Computed values

orthorhombic MnFe$_{2}$Pd$_{4}$Ni$_{5}$ (Pmm2, orthorhombic); PET-OMat-S (machine-learned potential); volume of the conventional unit cell (Z = 1): 153.5 Å³